First-principles data

lanthanum titanium oxide LaTi3O7 (space group #11) / r2SCAN+U / electron effective mass along [010] 1.8 mₑ / electron effective mass at 6° from c* 12 mₑ / electron m* at 6° relative to the a axis 25 mₑ